Calculated properties

compound & symmetry & functional & remark & result \\
\hline
fcc elemental iron & - & PBE & not the ground state & cell volume 42.74 Å³; number of atoms in the cell 4; volume per atom 10.69 Å³ \\
lithium metagermanate (Li₂GeO₃) & Cmc2₁, #36 & PBEsol & - & cell volume 254.9 Å³; number of atoms in the cell 24; volume per atom 10.62 Å³ \\
α-elemental tin & Fd-3m, #227 & GFN1-xTB (tight binding) & - & cell volume 275.5 Å³; number of atoms in the cell 8 \\
Ba2HfSnS6 & P21/c & r2SCAN+rVV10 & - & cell volume (40 atoms) 973.6 Å³; volume per atom 24.34 Å³ \\
NbRu₃Co₂ & P-6m2, #187 & rMS-RPBEl & - & cell volume 79.91 Å³; number of formula units Z 1 \\
Zr₃Au₃Cu₂ & P-62m, #189 & PBEsol & - & cell volume (8 atoms) 140.4 Å³ \\
Yb2CdS4 & Fd-3m & OFR2 & - & cell volume (56 atoms) 1343 Å³ \\
SrNi₂Al₉ & P6/mmm, #191 & PET-OMat-S (machine-learned potential) & - & cell volume 212.7 Å³; number of atoms in the cell 12; volume per atom 17.73 Å³ \\
omeiite (OsAs₂) & Pnnm, #58 & rVV10 & - & cell volume 108.2 Å³; number of atoms in the cell 6; volume per atom 18.04 Å³ \\
NiSeS5F2 & P1 & rev-vdW-DF2 & - & cell volume 172.9 Å³; number of formula units Z 1 \\
NbW₃Se₈ & Pmm2, #25 & rVV10 & - & cell volume (Z = 1) 260.4 Å³ \\
In₂Al₂N₃P & Pmm2, #25 & PBEsol & - & cell volume 118.5 Å³; number of atoms in the cell 8 \\
Si₇Ge & P-43m, #215 & GFN1-xTB (tight binding) & - & cell volume 178.3 Å³; number of formula units Z 1 \\
W₃Mo & Fm-3m, #225 & r2SCAN & - & cell volume 253.4 Å³; number of formula units Z 4 \\
VRhIn & P4/nmm & PET-MAD-S 1.6 (machine-learned potential) & - & cell volume 97.83 Å³; number of formula units Z 2 \\
V₃PtN & Pm-3m, #221 & LAK & - & cell volume (5 atoms) 61.72 Å³ \\
TiCoPtAl & F-43m, #216 & PBEsol & - & cell volume 218.8 Å³; number of atoms in the cell 16; volume per atom 13.67 Å³ \\
ZnIn₂SnO₆ & Ibca, #73 & r2SCAN+rVV10 & - & cell volume (80 atoms) 980.8 Å³ \\
titanite-type CaGe₂O₅ & C2/c, #15 & PET-OMat-S+D3(BJ) (machine-learned potential) & - & cell volume (32 atoms) 371.0 Å³; volume per atom 11.59 Å³ \\
CaMgSb & I4/mmm, #139 & r2SCAN & - & cell volume 320.5 Å³; number of atoms in the cell 12; volume per atom 26.71 Å³ \\
VBrCl & P6₃mc, #186 & r2SCAN+rVV10 & - & cell volume (6 atoms) 138.9 Å³ \\
TaWVP₃ & Cm, #8 & PBEsol & - & cell volume 171.5 Å³; number of atoms in the cell 12; volume per atom 14.30 Å³ \\
Sr₂HfNbO₆ & P4/mmm, #123 & PBE & - & cell volume (10 atoms) 138.5 Å³ \\
CdZnSn & P6₃mc, #186 & AM05 & - & cell volume (Z = 2) 132.8 Å³; volume per atom 22.14 Å³ \\